First-principles data

Formula, Symmetry, Functional, Bulk modulus B [GPa]
CaS2O6, #146, r2SCAN+rVV10, 13